Ruddlesden–Popper In2La2BaO7
functional: r²SCAN
Fröhlich polaron constant α of conduction electrons: 1.92
stabilisation energy of the electron polaron: 112 meV
electron polaron effective mass: 0.61 m₀
average longitudinal optical (LO) phonon energy: 57 meV

SnGa2Sc5 [I4/mcm]
functional: r²SCAN
density of states at the Fermi level: 0.66 per eV per atom

CaMn2O4 [Pbcm], at 300 K
functional: r²SCAN+U
κ_ph: 6.0 W m-1 K-1
monoisotopic lattice thermal conductivity: 6.0 W m-1 K-1
phonon thermal conductivity for a grain size of 100 nm: 4.4 W m-1 K-1
lattice thermal diffusivity (D_lat): 2.0 mm²/s
C_V: 2.93 MJ/(m³ K)
heat-capacity-weighted anharmonic linewidth (% of frequency): 1.9

Zn2AuMgSe4 [I-42m], (001) in-plane biaxial strain of +1.2%
functional: r²SCAN
lowest zone-center optical phonon frequency (negative if imaginary): 35.40 cm^-1

NpFr4F10 [I4/m]
functional: r²SCAN
formation energy per atom: -3.08 eV/atom

CoK2O3 [Cmcm]
functional: r²SCAN
theoretical bandgap energy: 0.96 eV

zinc-blende BAs, arsenic–boron divacancy
functional: HSE06
remark: v_As–v_B can rearrange into a lower defect
(+/0) charge transition level above the VBM: 0.16 eV
(+/0) charge transition level below the CBM: 1.67 eV

alpha-CrTl4I6
functional: r²SCAN+U+rVV10
basal-plane hole effective mass: 7.2 m₀
hole effective mass along c: 9.8 m₀

La3Al2Sn2 [Immm]
functional: r²SCAN
average atomic basin volume of lanthanum from Bader analysis: 27.0 Å³
average atomic basin volume of aluminum from Bader analysis: 21.4 Å³
average atomic basin volume of tin from Bader analysis: 40.5 Å³

BaZrO3(100)/BaSnO3(100) junction
functional: r²SCAN+rVV10
work of separation (WoS): 3.04 J/m^2
minimum interfacial distance: 2.05 Å
interfacial dipole: -2.02 eV

Mg3Rh8B6 [Fmmm]
functional: r²SCAN
incompressibility: 181 GPa

Pd3RuY4 [P4/mmm]
functional: r²SCAN
G-modulus: 39.4 GPa
modulus of elasticity: 105 GPa
lateral contraction ratio ν: 0.33
mass density: 7.71 g/cm^3
bulk modulus (K): 102 GPa
universal anisotropy index A^U: 0.17